First-principles data

Crystal; Symmetry; System; Functional; Remark; Result; measured
tetragonal Y₂ZrSi₂; P4/mbm, no. 127; -; DFT (r2SCAN); -; "shortest Si–Si bond length 2.45 Å; dNN(Zr–Si) 2.91 Å; dNN(Y–Si) 2.97 Å"; -
cubic Na₃AsS₃; P2₁3, no. 198; Ge replacing As, at the allowed chemical potentials that minimize its formation energy; r2SCAN with HSE06 band edges; -; defect formation energy at mid-gap 0.90 eV; -
rhombohedral CaMoF₆; R3̄, no. 148; (0001) slab, top layer a half-occupied layer of Ca, then 3 F, from the bulk band edges; r2SCAN+U; -; surface electron affinity χ 5.79 eV; -
orthorhombic Mg₆AuSn₂; Immm, no. 71; -; DFT (r2SCAN); -; "dip position in the reflection spectrum 630 nm; reflectance R(λ_dip) 31 %"; -
YNi2Sn; Fm-3m; -; DFT (r2SCAN); -; "imaginary part of the interband dielectric function at 0.5 eV 48; imaginary part of the interband dielectric function at 0.75 eV 36; imaginary part of the interband dielectric function at 1 eV 26; imaginary part of the interband dielectric function at 1.25 eV 21; imaginary part of the interband dielectric function at 1.5 eV 21; imaginary part of the interband dielectric function at 2 eV 15"; -
triclinic C₃₀H₂₂N₂S₆; P1̄, no. 2; -; r2SCAN+rVV10; -; "electron effective mass at 2° from the a axis 0.64 m0; electron effective mass me* (2° off the b-axis) 3.4 m0; effective electron mass along c* 22 m0"; -
tetragonal Hf₂CrIn; P4/mmm, no. 123; -; DFT (r2SCAN); -; "Hf 5d partial density of states at the Fermi level per eV per Hf atom 0.48; Cr 3d partial density of states at the Fermi level per eV per Cr atom 0.79; In 5s partial density of states at the Fermi level per eV per In atom 0.007; In 5p partial density of states at the Fermi level per eV per In atom 0.17"; -
triclinic BaP₁₅; P1̄, no. 2; -; r2SCAN+rVV10; -; "single-crystal elastic constant C11 45.8 GPa; single-crystal elastic constant C12 30.8 GPa; single-crystal elastic constant C13 18.1 GPa; single-crystal elastic constant C22 122 GPa; single-crystal elastic constant C23 14.9 GPa; single-crystal elastic constant C33 37.0 GPa"; -
Li2O2; P-6m2; -; DFT (r2SCAN); signs depend on the cell's orientation; piezoelectric strain tensor component d22 -6.8 pC/N; -
tetragonal YCo₉Si₄; I4/mcm, no. 140; Co–Si exchange defect, charge: 0; DFT (r2SCAN); -; energy required to interchange two atoms on nearby lattice sites 1.02 eV; -
tetragonal Cs₂Na₂Mg₄AsP₃; I4mm, no. 107; -; MS2; doubtful: it includes the strain energy of another functional's geometry; enthalpy of mixing ΔH_mix from the P4mm end members CsNaMg₂P₂ and CsNaMg₂As₂ -4.226 meV atom⁻¹; -
trigonal Y₂S; P3̄m1, no. 164; -; r2SCAN+rVV10; -; "imaginary part of the interband dielectric function at 0.5 eV 36; imaginary part of the interband dielectric function at 0.75 eV 39; imaginary part of the interband dielectric function at 1 eV 39; imaginary part of the interband dielectric function at 1.25 eV 27; imaginary part of the interband dielectric function at 1.5 eV 17; imaginary part of the interband dielectric function at 2 eV 12"; -
monoclinic MgSO₃; P2₁/c, no. 14; -; DFT (r2SCAN); -; E_f -2.00 eV per atom; MgSO3 (phase not stated): formation enthalpy -241 kcal/mol, or -2.09 eV/atom (298 K)
SiC; Imm2; -; PET-MAD-S 1.6 (machine-learned potential); -; "lowest optical-branch frequency at the BZ center (negative for an imaginary mode) 333.3 cm-1; lattice thermal conductivity (κxx + κyy + κzz)/3 at 300 K 227.2 W/mK; average κL at 300 K (isotopically pure) 242.6 W/mK"; SiC (4H, P63mc): thermal conductivity 4.9 W/(cm K) (very high purity, lightly n-type)
triclinic RbSn₂VF₈; P1̄, no. 2; -; hybrid DFT (HSE06); -; maximum absolute site-projected moment within V spheres 1.52 Bohr magnetons; -
orthorhombic CrMn₂B₆; Immm, no. 71; -; DFT (r2SCAN); -; "single-crystal elastic constant C11 545 GPa; single-crystal elastic constant C12 161 GPa; single-crystal elastic constant C13 177 GPa; single-crystal elastic constant C22 736 GPa; single-crystal elastic constant C23 163 GPa; single-crystal elastic constant C33 696 GPa"; -
monoclinic CsInTe₂; C2/c, no. 15; -; RPBE; -; E_f -0.78 eV per atom; -
tetragonal HfTiAu₂; P4mm, no. 99; -; HSE12s; -; theoretical band gap 0.00 eV; -
orthorhombic NiPt₆Sb; Fmmm, no. 69; -; DFT (r2SCAN); -; "ρ × λ (worst axis) 14.0 ×10⁻¹⁶ Ω m²; spin polarization of the current 34 %"; -
LaBi11AuTa3O28; P1; (100) surface; DFT (r2SCAN); -; surface energy σ 0.61 J m⁻²; -
V3MoCr2; P4/mmm; -; r2SCAN + SOC; -; "magnetocrystalline anisotropy constant -0.15 MJ/m³; magnetic anisotropy energy (MAE) -0.015 meV per magnetic atom"; -
tetragonal MnCoFe₂Pd₆Ni₆; I4mm, no. 107; -; PET-OMat-S (machine-learned potential); -; "polycrystalline transverse sound velocity 2.742 km s⁻¹; ΘD (elastic) 386.8 K"; -
monoclinic Ra₃NpO₆; C2/m, no. 12; -; r2SCAN+U; -; E_f -3.07 eV per atom; -
orthorhombic Ti₂NbPt₃; Imma, no. 74; -; DFT (r2SCAN); -; total spin magnetic moment with spin-orbit coupling 1.10 μB per formula unit; -
Al₀.₈Mg₀.₂O₁.₄ on top of GaN; -; -; DFT (r2SCAN); a learned potential made the glass; "insulator mass density ρ 2.87 g/cm3; insulator's high-frequency relative permittivity ε∞ 2.65"; -
tetragonal Pt₅InSi; P4/mmm, no. 123; -; DFT (r2SCAN); -; "imaginary part of the interband dielectric function at 3 eV 14; imaginary part of the interband dielectric function at 5 eV 6.7"; -
monoclinic HfSn₂O₆; P2₁/c, no. 14; -; r2SCAN+rVV10; -; "density 7.94 g/cm3; energy above the convex hull of competing phases 27 meV atom⁻¹; cohesive energy (E_coh) 5.98 eV per atom"; -
rhombohedral Ba₂FeIr₃O₁₂; R3̄m, no. 166; -; hybrid DFT (HSE06); -; theoretical minimum direct band gap 0.54 eV; -
orthorhombic LaBi₂IO₈; Cmmm, no. 65; -; DFT (r2SCAN); -; ΔE(VB1–VB2) 0.98 eV; -
cubic OsSi(100)/tetragonal HgCdTe₂(001) [zincblende (100)] interface; -; -; r2SCAN+rVV10; -; "W_sep 1.47 J m⁻²; shortest interatomic distance across the interface 2.65 Å; interface dipole potential step ΔV 0.30 eV"; -
hexagonal Ru₇Rh; P6̄m2, no. 187; -; DFT (r2SCAN); -; "density 12.45 g/cm3; energy above the convex hull of competing phases 5 meV atom⁻¹; cohesive energy (E_coh) 6.19 eV per atom; density of states at the Fermi energy 0.84 per eV per atom"; -
non-crystalline (Al₂O₃)₀.₅₅(B₂O₃)₀.₄₅; -; -; r2SCAN+rVV10; a learned potential made the glass; density 2.65 g/cm3; -